{"formula": "tetragonal BaY₃", "sg": "P4/mmm", "xc": "r²SCAN", "unit cell volume (Z = 1) [Å³]": 154.0}
{"formula": "tetragonal MnFeNi₂", "sg": "I-4m2", "xc": "GGA-PBEsol", "remark": "not the ground state", "unit cell volume (8 atoms) [Å³]": 82.02}
{"formula": "monoclinic Ga₂Si₂O₇", "sg": "C2/m", "xc": "GGA-PBEsol", "unit cell volume [Å³]": 229.1, "number of formula units Z": 2, "volume per atom [Å³]": 10.41}
{"formula": "tetragonal AgCd₂AlTe₄", "sg": "I-42m", "xc": "r2SCAN+rVV10", "unit cell volume (16 atoms) [Å³]": 518.1}